First-principles data

At the r²SCAN level, Al4B4P2Sb5As (P1) shows a volume of the unit cell of 330.9 Å³, a number of atoms in the cell of 16 and a volume per atom of 20.68 Å³.
According to r²SCAN, PbY2ZrO6 (R3) has a unit cell volume (hexagonal axes) of 447.3 Å³ and a number of atoms in the cell of 30.